Calculated properties

## In–Se–S glass (10 at.% In, 19 at.% Se and 71 at.% S)
r²SCAN+rVV10 results
remark: a learned potential made the glass
density: 2.941 g/cm³
Young's modulus: 12.645 GPa
mean coordination: 2.373
mean bond length: 2.292 Å
formation energy: -0.049 eV/atom

## Ni3In (I4/mmm)
PET-OMat-S (machine-learned potential) results
lowest optical phonon at the zone centre (negative if imaginary): 145.4 cm⁻¹